- tetragonal Cd₂Pd₃ [#139]: LAK density of states within about 0.2 eV of the Fermi level 0.273 states/eV per atom
- InP(001) contacted by WIr₃: r2SCAN with HSE06 band edges (remark: this method failed its lab check) electron barrier 0.31 eV, hole barrier 1.02 eV
- Fe5Ga3Si2 [Cmcm]: r2SCAN volume 13.2 Å³/atom
- cubic MgGd₃O [#221]: r2SCAN nearest neighbours (Gd–O) 2.44 Å, nearest neighbours (Gd–Mg) 3.46 Å
- monoclinic Y₃LaO₆ [#5], N_O, site 4c at 0.16 0.41 0.02: r2SCAN with HSE06 band edges (remark: further charges may be stable) transition level above valence band (+2/0) 1.66 eV, transition level below conduction band (+2/0) 3.54 eV, transition level above valence band (0/-1) 2.30 eV, transition level below conduction band (0/-1) 2.89 eV
- rock-salt ZrN [Fm-3m], neutral N vacancy, N-rich: r2SCAN unrelaxed formation energy 3.73 eV, change of net moment 0.0 μB
- tetragonal Pt₄Pd₄Rh [#139]: r2SCAN interband ε2 (0.5 eV) 114, interband ε2 (0.75 eV) 70, interband ε2 (1 eV) 51, interband ε2 (1.25 eV) 39, interband ε2 (1.5 eV) 33, interband ε2 (2 eV) 21
- MnNb2O6 [Pbcn], double counting: fixed, bands: r2scan, kelvin: 600: r2SCAN+DMFT at 600 K with a fixed double counting magnetic ions' share of the states at the poorer edge of the gap by DMFT, taken as 0 if there is no gap or a wide band sets it 1 %
- hexagonal NaC₆ [#191]: r2SCAN+rVV10 volume 10.2 Å³/atom
- triclinic Hg₂Cd₄S₄TeSe [#1], +3% biaxial strain in the (001) plane: PBEsol energy relative to the unstrained cell 12.30 meV/atom, mean in-plane stress, positive in tension 2.438 GPa
- cubic rhenium monosilicide [#198]: PBEsol energy of formation -0.36 eV/atom; vs experiment: formation enthalpy -42.6 kJ/mol (298 K)
- cubic AlCoSc₄ [#216]: r2SCAN quadrupole coupling size (Al) 3.60 MHz, highest NQR line (Al) 1.08 MHz